{"formula": "HgAtF", "sg": "P-1", "xc": "r²SCAN+rVV10", "convex hull distance ΔE_hull [meV atom⁻¹]": 21, "mass density [g/cm^3]": 8.16, "ΔEf with SOC [eV/atom]": -0.883}
{"formula": "Ca3AlP3", "sg": "Pnma", "case": "O on P's site, site 4c at 0.1 0.25 0.88", "xc": "HSE06 hybrid DFT", "transition level ε(+/0) measured from the VBM [eV]": 1.54, "transition level ε(+/0) measured down from the CBM [eV]": 0.02}
{"formula": "α-BiNbO4(010)/hexagonal Na3P(0001)", "xc": "r²SCAN+rVV10", "work of separation per unit area [J/m2]": 1.36, "minimum distance across the interface d_min [Å]": 2.18, "interface dipole (ID) [eV]": 0.81}
{"formula": "Ba2Au3Pb", "sg": "Pmm2", "xc": "r2SCAN meta-GGA", "density of electronic states g(E) within roughly 0.2 eV on either side of the Fermi level [states/eV per atom]": 0.430}
{"formula": "chalcopyrite MgSnAs2", "sg": "I-42d", "xc": "r2SCAN meta-GGA", "temperature derivative of the energy gap at room temperature [meV/K]": -0.41, "zero-point renormalization of the band gap [meV]": -61, "total bandgap shift (zero-point + thermal) at room temperature [meV]": -147, "thermal shift of the energy gap on going from 0 to 300 K [meV]": -86, "orientationally averaged clamped-ion permittivity": 9.60}
{"formula": "rubidium metaphosphate (RbPO3)", "sg": "P2_1/c", "case": "p-type carriers", "xc": "r²SCAN + SOC", "remark": "The holes are so heavy that they may hop rather than move in bands, which the calculation assumes", "peak thermoelectric power factor per relaxation time at 600 K [×10¹⁰ W/(m K² s)]": 4.9, "peak thermoelectric power factor per relaxation time at 900 K [×10¹⁰ W/(m K² s)]": 4.5}
{"formula": "A15 V3Ge", "xc": "r2SCAN meta-GGA", "g(EF) [per eV per atom]": 1.31}
{"formula": "Ba2Ag2Te2Se", "sg": "C2/m", "xc": "r2SCAN meta-GGA", "remark": "doubtful", "electron effective mass [m_0]": 0.53}
{"formula": "hexagonal zinc telluride", "sg": "P6_3mc", "case": "Te-site I", "xc": "HSE06 hybrid DFT", "remark": "further charges may be stable", "transition level ε(+/-) measured from the VBM [eV]": 2.24, "transition level ε(+/-) measured down from the CBM [eV]": 0.11}
{"formula": "Ti6NbPd5", "sg": "Immm", "xc": "r2SCAN meta-GGA", "d ln M/d ln V": 15.3, "bulk modulus (K) [GPa]": 158}
{"formula": "PoGa2Se4 (100)", "sg": "I4/m", "case": "7.5 Å film", "xc": "r2SCAN meta-GGA", "calculated bandgap [eV]": 1.64}
{"formula": "zirconium nickel tin half-Heusler", "case": "conduction-band electrons", "xc": "HSE06 + SOC", "peak thermoelectric power factor per relaxation time at room temperature [×10¹⁰ W/(m K² s)]": 13, "peak thermoelectric power factor per relaxation time at 600 K [×10¹⁰ W/(m K² s)]": 36, "peak thermoelectric power factor per relaxation time at 900 K [×10¹⁰ W/(m K² s)]": 62}
{"formula": "Ba2La2O5", "sg": "Pnma", "case": "p-type carriers", "xc": "r²SCAN + SOC", "thermopower at 900 K for a doping level of 1e+18 cm⁻³ [μV/K]": 782, "thermopower at 900 K for a doping level of 1e+19 cm⁻³ [μV/K]": 583, "thermopower at 900 K for a doping level of 1e+20 cm⁻³ [μV/K]": 385, "thermopower at 900 K for a doping level of 1e+21 cm⁻³ [μV/K]": 184}
{"formula": "ordered Mg0.25Zn0.75S", "sg": "I-42m", "case": "Mg-site vanadium", "xc": "r²SCAN with HSE06 band edges", "unpaired electron number in the q = +2 state": 1, "unpaired electron number in the q = +1 state": 2, "unpaired electron number in the q = 0 state": 3}
{"formula": "YSc3O8", "sg": "Cm", "case": "-0.8% biaxial strain in the (010) plane", "xc": "DFT (PBEsol)", "softest optical mode frequency at q = 0 (negative if unstable) [cm⁻¹]": 151.2, "relative permittivity εr (electronic contribution, averaged over directions)": 4.741, "zero-frequency electronic refractive index (directional average)": 2.177}
{"formula": "Cu2FeF9", "sg": "P-3m1", "xc": "r²SCAN+U", "mean Bader atomic volume of copper [Å^3]": 6.9, "mean Bader atomic volume of iron [Å^3]": 6.9, "mean Bader atomic volume of fluorine [Å^3]": 14.3}
{"formula": "Ti5NbN4", "sg": "Pmmm", "xc": "r2SCAN meta-GGA", "remark": "the magnetic order is undecided", "net magnetization [μB per atom]": 0.04}
{"formula": "Ag5Se2F", "sg": "Cm", "xc": "r2SCAN meta-GGA", "reflectivity at 450 nm [%]": 31, "reflectivity at 550 nm [%]": 33, "reflectivity at 633 nm [%]": 34, "reflectivity at 650 nm [%]": 34}
{"formula": "ε-InSe", "sg": "P-6m2", "xc": "r²SCAN + SOC", "remark": "The undoped crystal's own electrons and holes change the coefficient by 10 μV/K or more up to 10¹⁸ per cm³ at 900 K, and the second set's often at heavier doping and lower temperature too. Those values hang on the gap, and on giving electrons and holes the same relaxation time. r2SCAN usually makes a gap too narrow. HSE06 gives these bands a gap of 1.13 eV", "intrinsic carrier conc. (T = 600 K) [per cm³]": 4.2e+15, "intrinsic carrier conc. (T = 900 K) [per cm³]": 1.2e+17}
{"formula": "L21 Ni2FeAl", "xc": "r2SCAN meta-GGA", "real part ε1 of the complex permittivity for 633 nm light": 4.2, "ε″(633 nm)": 20}
{"formula": "chalcopyrite cadmium tin arsenide", "case": "-0.8% biaxial strain in the (110) plane", "xc": "DFT-LDA", "average volume per atom [Å3/atom]": 26.9}
{"formula": "NiCoO2", "sg": "R-3m", "case": "+3.6% biaxial strain in the (0001) plane", "xc": "r2SCAN meta-GGA", "softest optical mode frequency at q = 0 (negative if unstable) [cm⁻¹]": 195.0}
{"formula": "V5S6", "sg": "P-31c", "xc": "r2SCAN meta-GGA", "K0 [GPa]": 91}
{"formula": "Fd-3m SrPd2(110) on F-43m ZnTe(110)", "xc": "r²SCAN+rVV10", "remark": "this method failed a lab check: work of separation", "work of separation per unit area [J/m2]": 1.40}
{"formula": "wurtzite boron nitride", "xc": "PBEsol on HSE06 bands + SOC", "basal-plane hole mobility at room temperature [cm2/V·s]": 564.3, "hole mobility along the c axis at room temperature [cm2/V·s]": 350.4, "μp (∥ stress, 300 K) [cm2/V·s]": 564.3, "300 K mobility of holes averaged over directions perpendicular to the stress [cm2/V·s]": 457.3, "measured": "BN (cubic, F-43m): hole mobility 500 cm²/(V s) (300 K, p-type, acceptor concentration 5e18 cm-3), hole mobility 500 cm²/(V s) (5e+18 carriers per cm³, Hall mobility, p-type)"}
{"formula": "fcc La", "sg": "Fm-3m", "xc": "r2SCAN meta-GGA", "remark": "has imaginary modes", "maximum imaginary frequency in the phonon spectrum (given as negative) [cm⁻¹]": -25, "maximum phonon wavenumber [cm⁻¹]": 79}
{"formula": "rubidium hexafluororuthenate(V) (RbRuF6)", "sg": "R-3m", "xc": "r²SCAN shifted to the HSE06 gap", "direct absorption onset at α = 1 μm⁻¹ [eV]": 3.93, "calculated absorption onset relative to the band gap [eV]": 0.00, "direct absorption onset at α = 10 μm⁻¹ [eV]": 3.95, "α at 589 nm (direct transitions only) [per μm]": 0.00, "ideal PCE at 0.5 μm absorber thickness (direct transitions only) [%]": 0.1}
{"formula": "cadmium phosphorus triselenide (Cd2P2Se6)", "sg": "R-3", "xc": "r²SCAN+rVV10", "K0 [GPa]": 28}
{"formula": "Pm-3m MgAg(110) on Fm-3m CdF2(110), fit 2", "xc": "r²SCAN+rVV10", "minimum distance across the interface d_min [Å]": 1.89, "interface dipole (ID) [eV]": 0.532}
{"formula": "MnPaGe2O8", "sg": "I-4m2", "xc": "r²SCAN+U", "Mn atomic magnetic moment μ(Mn) [Bohr magnetons]": 3.69}
{"formula": "α-YbPdSn", "xc": "r2SCAN meta-GGA", "5d-projected local density of states at the Fermi level per eV per ytterbium atom": 0.52, "4f-projected local density of states at the Fermi level per eV per ytterbium atom": 1.74, "4d-projected local density of states at the Fermi level per eV per palladium atom": 0.18, "5s-projected local density of states at the Fermi level per eV per tin atom": 0.026, "5p-projected local density of states at the Fermi level per eV per tin atom": 0.62}
{"formula": "Hf4AuAlN2", "sg": "P-6m2", "xc": "r2SCAN meta-GGA", "formation energy [eV/atom]": -1.18}